First-principles data

Within r²SCAN, monazite-type SrSeO4 is found to have a strongest infrared line wavenumber of 872 cm⁻¹, an intensity of the strongest IR band of 376 km/mol, a sum of IR intensities of 2448 km/mol and an ω_LO,max of 950 cm⁻¹.
TaSeCl in P2_1/m, #11 was studied in vdW-DF-cx, where its E_f equals -1.06 eV per atom.
Bi2(CO3)F4 in Ama2, #40 was studied in HSE06 with spin-orbit coupling, where its overall uniaxial spin fraction at the conduction band minimum in HSE06 equals 58 %, its valley splitting Δ_v of the valence band edge at the HSE06 level equals 14 meV and its offset of the smallest direct gap above the band gap from the HSE06 hybrid functional with spin-orbit interaction equals 0.04 eV.
YIrF6 in R-3, #148 was studied in r²SCAN, where its m_h* (ab plane) equals 21 m₀ and its c-axis hole effective mass equals 8.4 m₀.
Within r²SCAN, orthorhombic LaGaO3 (remark: without LO-TO splitting) is found to have an ω_max(Γ) of 708 cm⁻¹.
Within r2SCAN+rVV10, MgHfAu2 in Fm-3m, #225 (on the lattice of MgHfPd2) is found to have a D(E) averaged from about 0.2 eV below to about 0.2 eV above E_F of 0.429 states/eV per atom and an average band velocity magnitude at E_F of 7.130 10⁵ m/s.
The Vac_Cu defect in CsCuS4 in P2_12_12_1, #19 was studied in r2SCAN+rVV10 with HSE06 band edges (remark: From another starting structure this defect rearranged the whole cell, so a lower form exists, its energies are upper limits, and its levels may be wrong), where its (0/+) thermodynamic transition level above the valence band edge equals 0.49 eV, its (0/+) thermodynamic transition level below the conduction band edge equals 2.35 eV, its (-/0) thermodynamic transition level above the valence band edge equals 0.92 eV and its (-/0) thermodynamic transition level below the conduction band edge equals 1.93 eV.
Within r2SCAN+rVV10, the Nb_Fe^{0} defect in Nb2FePtSn2 in I-42d, #122 (24-atom cell, from the pure elements) (remark: doubtful: it includes the strain energy of another functional's geometry) is found to have an energy of formation of 3.16 eV.